compound; space group; functional; result
W2MoSi2; P4/mbm; DFT-PBEsol; "volume of the conventional unit cell (10 atoms) 141.7 Å³; volume per atom 14.17 Å³"
SrCaTi2O6; No. 121; MACE-MPA-0 (machine-learned potential); "volume of the conventional unit cell (20 atoms) 237.6 Å³; volume per atom 11.88 Å³"
Cr3NiSb4; No. 164; DFT-r2SCAN; unit cell volume (8 atoms) 160.5 Å³
ZnSnAsSb; R3m; PET-OMat-S (machine-learned potential); "unit-cell volume (hexagonal axes, 12 atoms) 353.2 Å³; volume per atom 29.44 Å³"
Ba4SiGeO8; No. 31; PBE0-1/3; "unit cell volume 458.0 Å³; number of atoms in the cell 28"
InGaS3; No. 194; DFT-PBE; "cell volume 218.2 Å³; number of formula units Z 2"
CuAu-ordered GaAlAs2; P-4m2; r²SCAN+rVV10; "volume of the conventional unit cell 90.40 Å³; number of formula units Z 1"
Mg4InNbO8; F-43m; DFT-r2SCAN; "unit cell volume 637.8 Å³; number of formula units Z 4; volume per atom 11.39 Å³"
SnGe5; No. 156; GFN1-xTB (tight binding); "unit cell volume 153.5 Å³; number of formula units Z 1"
Cu3MgCdIn3Si4S16; Pc; DFT-r2SCAN; "unit cell volume 1244 Å³; number of atoms in the cell 56; volume per atom 22.22 Å³"
SrAg2Si2; No. 139; DFT-PBEsol; unit cell volume (Z = 2) 195.5 Å³
LaIr3; No. 166; PET-OMATPES (a learned potential that was trained on r²SCAN), at its own relaxed structure and not DFT's; "unit cell volume (hexagonal axes) 668.9 Å³; number of atoms in the cell 36"
tin dioxide; No. 152; DFT-PBE; cell volume V (9 atoms) 166.1 Å³
NaEuCl4; P2/c; r²SCAN+rVV10; "unit-cell volume 325.6 Å³; number of formula units Z 2"
LiBaAlSb2; No. 10; DFT-PBE; "unit cell volume 304.2 Å³; number of atoms in the cell 10"
NiGe2P3; No. 8; PET-OMat-S (machine-learned potential); "conventional cell volume 456.8 Å³; number of atoms in the cell 24"